DFT results

## RbNaS (rubidium sodium sulfide) (P4/nmm, no. 129), Rb_i defect
r2SCAN+rVV10 with HSE06 band edges results
trap level Et − Ev (+/0): 3.39 eV
trap depth Ec − Et (+/0): 0.08 eV

## Hg3CdS4 (mercury cadmium sulfide) (Pmn21, no. 31), S_Cd defect
HSE results
remark: further charges may be stable
trap level Et − Ev (3+/2+): 0.02 eV
trap depth Ec − Et (3+/2+): 0.87 eV
trap level Et − Ev (2+/+): 0.35 eV
trap depth Ec − Et (2+/+): 0.54 eV
trap level Et − Ev (+/0): 0.57 eV
trap depth Ec − Et (+/0): 0.32 eV

## alpha-Si3N4 (P31c, no. 159), As_Si defect, Wyckoff 6c, x = 0.08, y = 0.51, z = 0
HSE results
remark: further charges may be stable
trap level Et − Ev (+/-): 3.44 eV
trap depth Ec − Et (+/-): 2.69 eV
trap level Et − Ev (-/3-): 5.16 eV
trap depth Ec − Et (-/3-): 0.98 eV

## AlN (aluminum nitride), Ca_Al-S_N pair
PBE0 results
remark: at or just beyond a band edge in HSE06
trap level Et − Ev (0/-): 6.00 eV
trap depth Ec − Et (0/-): 0.32 eV

## Zn2In2S5 (zinc indium sulfide) (R3m, no. 160), V_S defect, site at 0 0 0.95, multiplicity 3, Wyckoff letter a
DD-RSH-CAM results
remark: further charges may be stable; The perfect crystal gains by a distortion that a defect or a carrier set off in another calculation, so it is probably unstable at 0 K, and these numbers are for the undistorted form
trap level Et − Ev (2+/0): 0.69 eV
trap depth Ec − Et (2+/0): 0.53 eV

## Ag2CdSnSeS3 (Cm), In on Cd's site
HSE results
trap level Et − Ev (+/0): 1.11 eV
trap depth Ec − Et (+/0): 0.02 eV

## Pb5ZrTi4O15 (lead zirconium titanium oxide) (Cmm2, no. 35), Tl_Pb defect, site at 0 0 0, multiplicity 2, Wyckoff letter a
r2SCAN with HSE06 band edges results
remark: further charges may be stable
trap level Et − Ev (+/-): 0.56 eV
trap depth Ec − Et (+/-): 2.64 eV

## MgBeO2 (magnesium beryllium oxide) (Pna21, no. 33), H_i defect
DD-RSH-CAM results
trap level Et − Ev (+/-): 6.23 eV
trap depth Ec − Et (+/-): 2.46 eV